Calculated properties

Task: estimate the MACE-MPA-0+D3(BJ) (machine-learned potential) result for hafnon (HfSiO4).
Answer: volume of the unit cell 260.4 Å³, number of atoms in the cell 24 and volume per atom 10.85 Å³

Q: What does DFT (r2SCAN) give for PtNiSiGe in P21, #4?
A: The volume of the unit cell (Z = 4) is 228.6 Å³.

Task: estimate the DFT (r2SCAN) result for Hf2GeSiO8 in C2/m, #12.
Answer: unit cell volume 252.9 Å³ and number of atoms in the cell 24

Q: What does DFT-PBEsol give for CsRbCa2P2 in P4mm?
A: The volume of the conventional unit cell is 196.0 Å³, the number of atoms in the cell is 6 and the volume per atom is 32.67 Å³.